Calculated properties

| Compound | Space group | Theory | Mean distance from Nb to its 5 nearest neighbours [Å] | Mean distance from Sb to its 5 nearest neighbours [Å] |
|---|---|---|---|---|
| monoclinic Ta2NbSbO10 | Pm, No. 6 | PBEsol | 1.920 | 1.944 |